First-principles data

Compound; Symmetry; System; Theory; Remark; Average electron effective mass [m₀]
Ge4SSe3; Pm; +1% uniaxial strain along [010]; r2SCAN+rVV10; -; 0.26
AgF₆HfK; P312, #149; -; r²SCAN; -; 0.70
CsNa₂Se₃TaTe; Cm, #8; -; WC; -; 0.91
AlGaHfMgO₆; R3, #146; -; BLYP; -; 0.44
C₉H₇ClO₂; P2₁/c, #14; -; r2SCAN+rVV10; -; 9.30
RbZnAs; P-6m2; -; r²SCAN; -; 0.08
Ho₂S₆ScTl₃; C2/m, #12; -; r2SCAN+rVV10; -; 0.96
Cs₂I₆NaYb; Fm3̄m, #225; -; PBEsol; -; 0.84
Ba3PbSn2O9; P-3m1; -; r²SCAN; -; 0.13
GaLaSe₂; Cm, #8; -; r2SCAN+rVV10; -; 0.59
C₆H₁₀S₂; P2₁/c, #14; +1.5% isotropic strain within the (001) plane; r2SCAN+rVV10; doubtful; 0.86
Br₄InRb₂Tl; P2/m, #10; -; r2SCAN+rVV10+SOC; -; 0.46
BCl₅GeH₃PSi; P2₁/m, #11; pressurized to 1 GPa; r2SCAN+rVV10; -; 1.78
GaO₅SrTa; C2/c, #15; +1.5% [010] uniaxial strain; r²SCAN; -; 0.70
Cs3NaGe4; Cmcm; -; r²SCAN; -; 0.45
AlNbO₆Pb₂; I4/m, #87; -; HSE06; -; 0.58